DFT (r2SCAN) run on GaAlInP3 in P1, #1 finished: unit cell volume = 529.6 Å³, number of formula units Z = 4, volume per atom = 22.07 Å³
DFT (r2SCAN) run on CdSi2Te in P222_1, #17 finished: unit cell volume (8 atoms) = 215.2 Å³
MACE-MPA-0 (machine-learned potential) run on cadmium pyroborate in P-1, #2 finished: unit cell volume (18 atoms) = 221.5 Å³
DFT (r2SCAN) run on Pd2Pt2Au3 in C2/m finished: unit cell volume (Z = 2) = 225.1 Å³
DFT (r2SCAN) run on FePd2Cu in I4/mmm finished: unit cell volume (8 atoms) = 108.2 Å³
DFT (r2SCAN) run on Tl2Cu2S3 in Pnma, #62 finished: unit cell volume = 619.9 Å³, number of atoms in the cell = 28, volume per atom = 22.14 Å³
DFT (PBEsol) run on BaIr in Cmcm, #63 finished: unit cell volume = 240.9 Å³, number of formula units Z = 4
r2SCAN+rVV10 run on NaCuNiF6 in R-3 finished: unit cell volume (hexagonal axes, Z = 6) = 627.5 Å³
vdW-DF3-opt2 run on CH3Cl in Cmc2_1, #36 finished: unit cell volume = 224.3 Å³, number of atoms in the cell = 20
r2SCAN+rVV10 run on K47Mg8Hg2I63 in C2, #5 finished: unit cell volume (Z = 2) = 10690 Å³
DFT (PBE) run on silver vanadium trioxide in Fd-3m, #227 finished: unit cell volume (Z = 16) = 991.0 Å³
DFT (PBEsol) run on InGa4As4Sb in Cm, #8 finished: unit cell volume = 496.6 Å³, number of formula units Z = 2
TM run on YZn3 in Pm-3m, #221 finished: unit cell volume = 74.22 Å³, number of formula units Z = 1
DFT (r2SCAN) run on BaGdMo2N5 in P4/mmm, #123 finished: unit cell volume (Z = 1) = 120.6 Å³
DFT (PBE) run on BaSi3 in I4/mmm, #139 finished: unit cell volume = 707.5 Å³, number of formula units Z = 8
DFT (r2SCAN) run on Rb3AcF6 in P21/c finished: unit cell volume (Z = 2) = 460.6 Å³